Calculated properties

Crystal	Space group	Theory	Result
TlScGeSe3	P21/m	r2SCAN+rVV10	electron DOS mass m_de 1.5 m₀; effective density of states at the conduction band edge at 300 K 4.6e+19 per cm³; energy separation to the next conduction band 0.00 eV; hole mass 0.49 m₀; m*_DOS,h 0.80 m₀; effective valence band density of states (300 K) 1.8e+19 per cm³
calcite-type aluminum orthoborate	R-3c, No. 167	r2SCAN meta-GGA	electron DOS mass m_de 1.6 m₀; effective density of states at the conduction band edge at 300 K 5.1e+19 per cm³; energy separation to the next conduction band 0.72 eV; hole mass 1.9 m₀; m*_DOS,h 3.7 m₀; effective valence band density of states (300 K) 1.8e+20 per cm³
K2AlH4F	P4/mmm, No. 123	r2SCAN meta-GGA	electron DOS mass m_de 0.57 m₀; effective density of states at the conduction band edge at 300 K 1.1e+19 per cm³; energy separation to the next conduction band 1.67 eV; hole mass 1.1 m₀; m*_DOS,h 1.1 m₀; effective valence band density of states (300 K) 2.7e+19 per cm³
Mn2Fe3Sb(PO4)6	R3, No. 146	r2SCAN+U	electron DOS mass m_de 20 m₀; effective density of states at the conduction band edge at 300 K 2.2e+21 per cm³; separation between the lowest conduction band and the next one of the same spin 0.00 eV; energy distance to the bottom of the conduction band of opposite spin 0.10 eV; hole mass 4.6 m₀; m*_DOS,h 5.4 m₀
K2Ti2S5	C2/c	r2SCAN meta-GGA	electron DOS mass m_de 2.1 m₀; effective density of states at the conduction band edge at 300 K 7.5e+19 per cm³; energy separation to the next conduction band 0.07 eV; hole mass 2.9 m₀; m*_DOS,h 6.3 m₀; effective valence band density of states (300 K) 4e+20 per cm³
Na3Pm2BiSe6	C2/m, No. 12	r2SCAN+rVV10	electron DOS mass m_de 1.4 m₀; effective density of states at the conduction band edge at 300 K 4.2e+19 per cm³; energy separation to the next conduction band 0.17 eV; hole mass 1.5 m₀; m*_DOS,h 5.8 m₀; effective valence band density of states (300 K) 3.5e+20 per cm³
Ba2CdS3	Pnma	r2SCAN+rVV10	electron DOS mass m_de 0.57 m₀; effective density of states at the conduction band edge at 300 K 1.1e+19 per cm³; energy separation to the next conduction band 0.03 eV; hole mass 1.4 m₀; m*_DOS,h 1.7 m₀; effective valence band density of states (300 K) 5.7e+19 per cm³
Sr2Zn(BO3)2	C2/m	r2SCAN meta-GGA	electron DOS mass m_de 0.49 m₀; effective density of states at the conduction band edge at 300 K 8.7e+18 per cm³; energy separation to the next conduction band 0.72 eV; hole mass 1.5 m₀; m*_DOS,h 3.5 m₀; effective valence band density of states (300 K) 1.7e+20 per cm³